Simulation summary

ScHf6Sn2N6 in P-3m1 | r2SCAN | net moment 0.00 μB/formula unit
B4C in Cm | r²SCAN+rVV10 | net moment 0.00 μB/formula unit
Sr2Sb2O7 in P-1 | r2SCAN | net moment 0.00 μB/formula unit
LiOsAs2O6 in R3 | TASK (remark: another spin order may be lower) | net moment 3.00 μB/formula unit
MgMn3Ni4 in Im-3m | r2SCAN | net moment 14.6 μB/formula unit
Au8MnCu3 in C2/m | HSE06 (remark: another spin order may be lower) | net moment 4.74 μB/formula unit
Mo3Ir in Pm-3n | r2SCAN | net moment 0.00 μB/formula unit
PrNiTeO6 in C2 | r2SCAN (remark: 4f moments left out) | net moment 0.00 μB/formula unit
NiAs-type chromium monoantimonide in P63/mmc | PBE (remark: doubtful: a reported test of magnetic order or of stability may not show what is said of it; other calculations of this phase find no net moment) | net moment 2.80 μB/formula unit
bismuth indate in R3c | r2SCAN | net moment 0.00 μB/formula unit
Zn2Ta2CrO8 in C2/c | r2SCAN | net moment 0.00 μB/formula unit
Ni2V2Ta2O9 in P-3c1 | r2SCAN | net moment 0.00 μB/formula unit
CuZn2AlP8 in P21/c | r²SCAN+rVV10 | net moment 0.00 μB/formula unit
trititanium pentaoxide in C2/m | r²SCAN+rVV10 (remark: the magnetic order is undecided) | net moment 0.00 μB/formula unit
Al2TiCl8 in C2/c | r²SCAN+U+rVV10 | net moment 0.00 μB/formula unit
RbB3O5 in C2/c | r2SCAN | net moment 0.00 μB/formula unit
Sr2Pt2Sn in C2/c | r2SCAN | net moment 0.00 μB/formula unit
NaAuS4O14 in P21/c | r2SCAN | net moment 0.00 μB/formula unit
BaSrSn in F-43m | r2SCAN | net moment 0.00 μB/formula unit
MnFe3 in P63/mmc | r²SCAN+SOC | net moment 10.98 μB/formula unit
RbLi2FeO3 in Cmcm | PBE+U | net moment 0.00 μB/formula unit
CoIr5Si3 in I-4m2 | PBEsol (remark: doubtful; another spin order may be lower) | net moment 0.54 μB/formula unit
DyTi2Co2 in I4/mmm | PBEsol (remark: another spin order may be lower) | net moment 4.87 μB/formula unit
BiAlO3 in Cm | r²SCAN+rVV10 | net moment 0.00 μB/formula unit